First-principles data

Formula & Space group & Functional & Result \\
\hline
tetragonal CoAl₆ & #139 & DFT (PBEsol) & cell volume (Z = 2) 206.9 Å³ \\
monoclinic yttrium pentaphosphide & #11 & DFT (r2SCAN) & unit cell volume 245.5 Å³; number of formula units Z 2 \\
LiMgPdSn-type MnCoNiAl & - & PET-OMat-S (machine-learned potential) & unit cell volume (16 atoms) 189.9 Å³ \\
GaBAs2 & R3m & DFT (PBEsol) & unit-cell volume (hexagonal axes) 215.9 Å³; number of atoms in the cell 12 \\
cubic NbCo & #221 & DFT (PBE) & unit cell volume 29.32 Å³; number of atoms in the cell 2; volume per atom 14.66 Å³ \\
InGa7Te2Se6 & P3m1 & rev-vdW-DF2 & volume of the unit cell 431.9 Å³; number of formula units Z 1 \\
tetragonal V₃Fe₅H & #123 & DFT (r2SCAN) & conventional cell volume 101.1 Å³; number of formula units Z 1 \\
montroydite (mercury(II) oxide) & - & r²SCAN+rVV10 & unit cell volume 128.8 Å³; number of formula units Z 4 \\